When CoRh2In (Fm-3m) is calculated with LDA, the average DOS within approximately ±0.2 eV of the Fermi level is 1.551 states/eV per atom, the average band velocity magnitude at EF is 1.370 10⁵ m/s, the electron spin polarization in an energy window around EF is -86.69 % and the highest spin moment of any atom is 1.891 μB. We ran r2SCAN+rVV10 on rhombohedral Bi (R-3m) (+1.5% uniaxial strain along [1-100]) and found that its average DOS within approximately ±0.2 eV of the Fermi level is 0.066 states/eV per atom, its E_strained − E_unstrained is 1.065 meV per atom and its uniaxial tensile stress (negative in compression) is 0.710 GPa. We ran PBEsol on cubic Ge1 In1 Ni1 (#216) and found that its average DOS within approximately ±0.2 eV of the Fermi level is 0.343 states/eV per atom, its average band velocity magnitude at EF is 9.007 10⁵ m/s, its shear modulus (VRH average) is 33.75 GPa, its E_Hill is 91.32 GPa, its elastic stiffness coefficient c11 is 160.1 GPa and its elastic stiffness coefficient c12 is 75.35 GPa. When tetragonal Cu1 In1 Pd2 (#123) (biaxially strained by -2% in the (110) plane) is calculated with TM, the average DOS within approximately ±0.2 eV of the Fermi level is 0.214 states/eV per atom and the average band velocity magnitude at EF is 6.449 10⁵ m/s. When hexagonal S4 Se2 V2 W1 (#187) is calculated with rev-vdW-DF2, the average DOS within approximately ±0.2 eV of the Fermi level is 0.487 states/eV per atom, the electron spin polarization in an energy window around EF is -40.84 % and the highest spin moment of any atom is 0.674 μB. We ran r2SCAN+rVV10 on rhombohedral N1 Na1 Se3 (#167) and found that its average DOS within approximately ±0.2 eV of the Fermi level is 0.706 states/eV per atom. We ran r2SCAN on orthorhombic Ba1 Cu2 Ga5 (#71) and found that its average DOS within approximately ±0.2 eV of the Fermi level is 0.310 states/eV per atom. We ran optB86b-vdW+SOC on MnFe2Ga (P4/mmm) and found that its average DOS within approximately ±0.2 eV of the Fermi level is 0.863 states/eV per atom, its highest spin moment of any atom is 2.091 μB and its maximum absolute local orbital moment is 0.056 μB. When tetragonal Ni4 Re1 (#87) is calculated with LDA+SOC, the average DOS within approximately ±0.2 eV of the Fermi level is 0.712 states/eV per atom. We ran HSE06 on the tetragonal Au1 In4 Pd1 (1 0 1) surface (#123) (7.4-Å-thick slab) and found that its average DOS within approximately ±0.2 eV of the Fermi level is 0.335 states/eV per atom. We ran LDA on orthorhombic Al1 Pd3 Zn2 (#65) and found that its average DOS within approximately ±0.2 eV of the Fermi level is 0.384 states/eV per atom. When the tetragonal Al5 Co1 Cu1 Pt1 (1 1 0) surface (#99) (6.0-Å-thick slab) is calculated with HSE12s, the average DOS within approximately ±0.2 eV of the Fermi level is 0.357 states/eV per atom, the electron spin polarization in an energy window around EF is -3.98 % and the highest spin moment of any atom is 1.838 μB. We ran optB86b-vdW on L12 TiPt3 and found that its average DOS within approximately ±0.2 eV of the Fermi level is 0.453 states/eV per atom and its average band velocity magnitude at EF is 2.491 10⁵ m/s. We ran AM05 on hexagonal Ag2 Cu3 Sr1 (#191) (remark: doubtful) and found that its average DOS within approximately ±0.2 eV of the Fermi level is 0.451 states/eV per atom. We ran SCAN on hexagonal Mg3 Rh1 Si2 Y3 (#189) and found that its average DOS within approximately ±0.2 eV of the Fermi level is 0.470 states/eV per atom. We ran r2SCAN+SOC on tetragonal Sc1 Sn1 Te1 (#129) and found that its average DOS within approximately ±0.2 eV of the Fermi level is 0.462 states/eV per atom.